Computed values

## NaV<sub>2</sub>O<sub>4</sub> [Pnma, #62]
r²SCAN+U results
conventional cell volume: 283.6 Å³
number of formula units Z: 4
volume per atom: 10.13 Å³

## RbAgGaF5 [Pmmm]
PBEsol+D3 results
unit cell volume (Z = 1): 132.2 Å³
volume per atom: 16.53 Å³

## pyrochlore Lu<sub>2</sub>Zr<sub>2</sub>O<sub>7</sub>
MACE-MPA-0 (machine-learned potential) results
volume of the unit cell: 1143 Å³
number of formula units Z: 8

## Mg5ZnO6 [R32]
PET-OMat-S (machine-learned potential) results
conventional cell volume (hexagonal axes): 412.5 Å³
number of formula units Z: 3
volume per atom: 11.46 Å³

## CsRbNa<sub>2</sub>Be<sub>2</sub>F<sub>8</sub> [P3, #143]
PBEsol+D3(BJ) results
volume of the conventional unit cell (14 atoms): 231.7 Å³

## CaGeF<sub>6</sub> [R-3, #148]
r2SCAN results
unit-cell volume (hexagonal axes, 24 atoms): 343.9 Å³

## Mg<sub>2</sub>Zn<sub>3</sub>SeTe<sub>4</sub> [Imm2, #44]
revPBE+D3 results
volume of the conventional unit cell: 576.6 Å³
number of atoms in the cell: 20

## LiAgF<sub>2</sub> [P4/mmm, #123]
PBE results
conventional cell volume (4 atoms): 48.92 Å³

## MoS<sub>3</sub> [P6<sub>3</sub>, #173]
PBEsol results
cell volume (Z = 2): 160.0 Å³

## SiC [Cm]
PBEsol results
unit cell volume: 176.1 Å³
number of formula units Z: 8
volume per atom: 11.01 Å³

## RbPdPaTe3 [Cmcm]
r²SCAN+rVV10 results
unit-cell volume: 767.0 Å³
number of formula units Z: 4
volume per atom: 31.96 Å³

## BaPdAgBi<sub>2</sub> [P4/nmm, #129]
PET-MAD-S 1.6 (machine-learned potential) results
cell volume: 276.5 Å³
number of atoms in the cell: 10
volume per atom: 27.65 Å³

## S [P4<sub>2</sub>/mnm, #136]
rVV10 results
conventional cell volume (4 atoms): 95.31 Å³

## Cu4AlInS6 [Cm]
PET-OMat-S (machine-learned potential) results
cell volume (24 atoms): 464.9 Å³
volume per atom: 19.37 Å³

## Ni2FePdO6 [R3]
r²SCAN+U results
unit cell volume (hexagonal axes, Z = 3): 300.6 Å³

## Ag<sub>3</sub>ZnAl<sub>6</sub> [P-3m1, #164]
r2SCAN results
conventional cell volume (Z = 1): 162.0 Å³
volume per atom: 16.20 Å³